Computed values

| Crystal | Symmetry | System | Theory | Result | experiment |
|---|---|---|---|---|---|
| CoAuCu4Sn6 | P-3m1 | - | DFT-PBEsol | lowest zone-center optical phonon frequency (negative if imaginary) 46.78 cm⁻¹ | - |
| TaCuSi2 | P4/nmm | - | DFT-PBEsol | lowest zone-center optical phonon frequency (negative if imaginary) 107.3 cm⁻¹ | - |
| SrN₂ | C2/c | - | DFT-r2SCAN | lowest zone-center optical phonon frequency (negative if imaginary) 116.1 cm⁻¹ | - |
| Be₄S₃O | P4̄3m | - | DFT-r2SCAN | lowest zone-center optical phonon frequency (negative if imaginary) 255.4 cm⁻¹; relative permittivity ε_r (electronic contribution, averaged over directions) 4.793; directionally averaged long-wavelength refractive index 2.189; refractive index difference n_e − n_o 0.000 | - |
| Ca4SeTe3 | Cmmm | - | DFT-r2SCAN | lowest zone-center optical phonon frequency (negative if imaginary) 63.29 cm⁻¹ | - |
| TaZr3Ti2N6 | P-3m1 | - | PET-OMat-S (machine-learned potential) | lowest zone-center optical phonon frequency (negative if imaginary) 79.39 cm⁻¹ | - |
| KMgAgTe₂ | I4̄m2 | - | DFT-PBEsol | lowest zone-center optical phonon frequency (negative if imaginary) 50.33 cm⁻¹; relative permittivity ε_r (electronic contribution, averaged over directions) 6.518; directionally averaged lattice thermal conductivity κ_L at 300 K 0.611 W m⁻¹ K⁻¹; 300 K lattice thermal conductivity (LTC) transverse to the c axis 0.712 W m⁻¹ K⁻¹; κ_L,c(300 K) 0.408 W m⁻¹ K⁻¹; orientation-averaged phonon thermal conductivity at 300 K for isotopically pure material 0.622 W m⁻¹ K⁻¹ | - |
| WPt₃Zn₂ | P4/mmm | - | DFT-PBEsol | lowest zone-center optical phonon frequency (negative if imaginary) 52.23 cm⁻¹ | - |
| Pt₂CdB | P3̄m1 | - | DFT-PBEsol | lowest zone-center optical phonon frequency (negative if imaginary) 71.16 cm⁻¹ | - |
| SiSTe | R3̄m | +1.5% biaxial strain in the (0001) plane | r2SCAN+D3(BJ) | lowest zone-center optical phonon frequency (negative if imaginary) 24.30 cm⁻¹ | - |
| Mg₂AuAs | Fm3̄m | - | vdW-DF | lowest zone-center optical phonon frequency (negative if imaginary) 60.95 cm⁻¹ | - |
| XeF2 | I4/mmm | at 8 GPa | HSE06+D3 | lowest zone-center optical phonon frequency (negative if imaginary) 193.9 cm⁻¹ | - |
| elpasolite Cs₂AgSbCl₆ | - | - | DFT-r2SCAN | lowest zone-center optical phonon frequency (negative if imaginary) 32.06 cm⁻¹ | - |
| Ti₂InC MAX phase | - | -2.25% uniaxial strain along [0001] | DFT-HSE06 | lowest zone-center optical phonon frequency (negative if imaginary) 73.26 cm⁻¹ | - |
| Sr₂SiO₄ | Fddd | - | DFT-PBEsol | lowest zone-center optical phonon frequency (negative if imaginary) 67.40 cm⁻¹; relative permittivity ε_r (electronic contribution, averaged over directions) 3.131; directionally averaged long-wavelength refractive index 1.769 | Sr2SiO4 (phase not stated): refractive index 1.756 (at 589 nm, greatest principal value) |
| MnAlSn | Pnma | - | DFT-PBEsol | lowest zone-center optical phonon frequency (negative if imaginary) 95.52 cm⁻¹ | - |
| NbO | Pm3̄m | +1% biaxial strain in the (110) plane | DFT-PBEsol | lowest zone-center optical phonon frequency (negative if imaginary) 151.6 cm⁻¹ | - |
| TiN | P6̄2m | on the lattice of TiO | DFT-HSE06 | lowest zone-center optical phonon frequency (negative if imaginary) 202.9 cm⁻¹ | - |
| Hf₆Bi₂P | P6̄2m | - | MACE-MPA-0 (machine-learned potential) | lowest zone-center optical phonon frequency (negative if imaginary) 63.60 cm⁻¹ | - |
| Sc2S3 | C2/m | - | DFT-PBEsol | lowest zone-center optical phonon frequency (negative if imaginary) 80.50 cm⁻¹ | - |
| HfTiZnIn | P4mm | +2.4% biaxial strain in the (001) plane, other dimensions held | PET-OMAD-S (machine-learned potential) | lowest zone-center optical phonon frequency (negative if imaginary) 88.98 cm⁻¹ | - |
| Ti₂S | P6₃/mmc | - | DFT-PBEsol | lowest zone-center optical phonon frequency (negative if imaginary) 111.0 cm⁻¹ | - |
| Al₆As₅Sb | Pmm2 | - | DFT-r2SCAN | lowest zone-center optical phonon frequency (negative if imaginary) 61.82 cm⁻¹; directionally averaged lattice thermal conductivity κ_L at 300 K 48.96 W m⁻¹ K⁻¹; orientation-averaged phonon thermal conductivity at 300 K for isotopically pure material 49.51 W m⁻¹ K⁻¹ | - |
| NbCo₂Cu | P4/mmm | - | DFT (LDA) | lowest zone-center optical phonon frequency (negative if imaginary) 166.9 cm⁻¹ | - |